DFT results

Crystal & Symmetry & Functional & Result \\
\hline
Dy3Ag4Sn4 & Immm & DFT (r2SCAN) & resistivity–mean free path product along the worst axis 67.0 ×10⁻¹⁶ Ω m² \\
ordered Hf$_{0.5}$Ti$_{0.5}$Au & P4mm & DFT (r2SCAN) & atomic volume 18.1 Å^3/atom \\